Computed values

Calculations on NaLiMgCl4 (sodium lithium magnesium chloride) [P2/m] with SevenNet-l3i5 (machine-learned potential) yield a volume of the conventional unit cell (7 atoms) of 157.4 Å³.

Calculations on chalcopyrite As2SiZn with DFT (PBEsol) yield a volume of the conventional unit cell of 342.1 Å³, a number of atoms in the cell of 16 and a volume per atom of 21.38 Å³.